Calculated properties

BaInAlF6 (P3m1)
functional: DFT (r2SCAN)
linear pressure coefficient of E_g: 46.9 meV/GPa
theoretical hydrostatic deformation potential of the gap (dE_g/dlnV): -2.15 eV
theoretical hydrostatic deformation potential of the lowest direct gap (dE/d ln V): -0.48 eV
B: 45.7 GPa

CaLaON (P4/mmm)
functional: DFT (r2SCAN)
linear pressure coefficient of E_g: -40.4 meV/GPa
theoretical hydrostatic deformation potential of the gap (dE_g/dlnV): 4.90 eV
theoretical hydrostatic deformation potential of the lowest direct gap (dE/d ln V): 4.98 eV
B: 121 GPa